Ba3O2S (space group P-3m1) by r2SCAN → bulk modulus 61 GPa
Sr2YSbO6 (space group P21/c) by HSE06 → electronic permittivity 3.56, refractive index 1.89, birefringence 0.008, reflectance below the gap 0.094, electronic polarisability 15.5 Å³ per formula unit
rhombohedral K$_{2}$CaGeCl$_{6}$ (space group R3, no. 146) by r2SCAN+SOC → valence spin splitting 0.00 meV, conduction spin splitting 10 meV, conduction spin splitting coefficient α 0.11 eV Å
tetragonal PtSO$_{4}$ (space group I$\bar{4}$, no. 82) by PET-MAD-S 1.6 (machine-learned potential) → shear modulus (Hill average) 46.43 GPa, Young's modulus (Hill average) 115.5 GPa, elastic constant C11 262.5 GPa, elastic constant C12 -23.24 GPa, elastic constant C13 48.05 GPa, elastic constant C33 74.57 GPa
NiCrSbO6 (space group P42nm) by r2SCAN+U → electron mass (in the ab plane) 2.3 m_e, electron mass (along c) 31 m_e
SrCaSi (space group F-43m) by r2SCAN → electron density of states mass 1.2 m_e, effective density of conduction states at 300 K 3.2e+19 per cm³, distance to the next conduction band 1.31 eV, hole mass 1.6 m_e, hole density of states mass 7.0 m_e, effective density of valence states at 300 K 4.7e+20 per cm³
rhombohedral Cs$_{3}$Bi$_{3}$NpSe$_{8}$ (space group R$\bar{3}$m, no. 166) by r2SCAN+rVV10 → sizes of spin moments (with spin-orbit coupling, Np) 2.91 μB
tetragonal Mg$_{2}$Si$_{5}$As$_{8}$ (space group P$\bar{4}$, no. 81) by r2SCAN → net moment 0.00 μB per atom
Ga2B2N3Sb (space group R3m) by PBEsol → density 5.797 g/cm³, mean distance to the nearest neighbour 1.745 Å, lattice constant a 3.181 Å, lattice constant c 31.86 Å, mean distance from the N site to its first shell of neighbours 1.837 Å
orthorhombic Sc$_{5}$Ga$_{2}$Te (space group Fmmm, no. 69), neutral point defect $\mathrm{V_{Te}}$, 32-atom supercell by r2SCAN → density of states within about 0.4 eV of the Fermi level 1.032 states/eV per atom
NpBN (space group Cmcm) by r2SCAN → largest atomic moment 2.95 μB, magnetisation 0.00 T, size of the spin polarisation at Fermi level 0.00 %, lead of parallel spins over the best other order -13 meV per magnetic atom
cubic Y$_{4}$O (space group Pm$\bar{3}$m, no. 221) by vdW-DF3-opt2 → lowest optical phonon at the zone centre (negative if imaginary) 142.2 cm⁻¹